{"formula": "Bi3SnHf2", "sg": "P-4m2, tetragonal", "xc": "DFT-PBEsol", "volume of the unit cell (6 atoms) [Å³]": 150.8}
{"formula": "CuAgSn8", "sg": "C222", "xc": "DFT (r2SCAN)", "unit cell volume (20 atoms) [Å³]": 497.7, "volume per atom [Å³]": 24.89}
{"formula": "BaGeO", "sg": "R-3m, rhombohedral", "xc": "hybrid DFT (HSE06)", "cell volume (hexagonal axes, 18 atoms) [Å³]": 493.1}
{"formula": "rhombohedral GeSe", "xc": "DFT (r2SCAN)", "cell volume (hexagonal axes) [Å³]": 140.7, "number of atoms in the cell": 6, "volume per atom [Å³]": 23.45}
{"formula": "FeAuSb4", "sg": "P21/c", "xc": "MACE-MPA-0 (machine-learned potential)", "unit cell volume [Å³]": 274.7, "number of formula units Z": 2, "volume per atom [Å³]": 22.89}
{"formula": "Th3Ge5", "sg": "P-62m, hexagonal", "xc": "DFT (r2SCAN)", "cell volume V [Å³]": 186.6, "number of formula units Z": 1}
{"formula": "CrP2Se6", "sg": "R3, rhombohedral", "xc": "r2SCAN+rVV10", "volume of the conventional unit cell (hexagonal axes, Z = 3) [Å³]": 655.3}
{"formula": "K2MoO6Se", "sg": "P2_1/c, monoclinic", "xc": "DFT (r2SCAN)", "volume of the conventional unit cell (Z = 4) [Å³]": 655.6}
{"formula": "MgCu2GeSe4", "sg": "I-4, tetragonal", "xc": "B1WC", "cell volume (16 atoms) [Å³]": 354.4, "volume per atom [Å³]": 22.15}
{"formula": "BiPtTlO6", "sg": "P312, trigonal", "xc": "DFT (r2SCAN)", "unit cell volume (Z = 1) [Å³]": 119.2}
{"formula": "ZrHf", "sg": "P-6m2, hexagonal", "xc": "DFT-PBEsol", "conventional cell volume [Å³]": 44.04, "number of atoms in the cell": 2}
{"formula": "In2Sc3Y3", "sg": "Pmmm, orthorhombic", "xc": "DFT (r2SCAN)", "volume of the conventional unit cell (Z = 1) [Å³]": 208.7}
{"formula": "Sn5S4Se6", "sg": "P3m1, trigonal", "xc": "r2SCAN+D3(BJ)", "volume of the unit cell [Å³]": 373.9, "number of atoms in the cell": 15}
{"formula": "Cu3HgTe2", "sg": "C2/m", "xc": "r2SCAN+rVV10", "unit cell volume (Z = 4) [Å³]": 525.8, "volume per atom [Å³]": 21.91}
{"formula": "InLuCl6", "sg": "C2, monoclinic", "xc": "r2SCAN+D3(BJ)", "conventional cell volume [Å³]": 438.7, "number of atoms in the cell": 16}
{"formula": "Al5Pt2Mg2B", "sg": "P4/mbm, tetragonal", "xc": "DFT (r2SCAN)", "unit-cell volume [Å³]": 319.0, "number of formula units Z": 2}
{"formula": "CdUO4", "sg": "Cmmm", "xc": "DFT (r2SCAN)", "volume of the unit cell (Z = 2) [Å³]": 171.0, "volume per atom [Å³]": 14.25}
{"formula": "Ti2SiGe", "sg": "C2/m, monoclinic", "xc": "PET-MAD-S 1.6 (machine-learned potential)", "conventional cell volume [Å³]": 121.5, "number of atoms in the cell": 8}
{"formula": "Pb2In3PaTe6", "sg": "C2/m", "xc": "r2SCAN+rVV10", "cell volume [Å³]": 823.2, "number of atoms in the cell": 24}
{"formula": "VGaC2", "sg": "P3m1, trigonal", "xc": "DFT-PBE", "volume of the unit cell (Z = 3) [Å³]": 150.6}
{"formula": "LiP", "sg": "P2_1/c, monoclinic", "xc": "PET-MAD-S 1.6 (machine-learned potential)", "unit cell volume [Å³]": 249.7, "number of atoms in the cell": 16}
{"formula": "TlKI2", "sg": "Cm, monoclinic", "xc": "DFT (r2SCAN)", "unit cell volume (40 atoms) [Å³]": 1924, "volume per atom [Å³]": 48.09}
{"formula": "rhombohedral Al4C3", "sg": "R-3m, rhombohedral", "xc": "PET-MAD-S 1.6 (machine-learned potential)", "cell volume (hexagonal axes) [Å³]": 242.0, "number of atoms in the cell": 21}
{"formula": "ZnSbP", "sg": "I2_12_12_1, orthorhombic", "xc": "AM05", "unit cell volume (12 atoms) [Å³]": 262.0}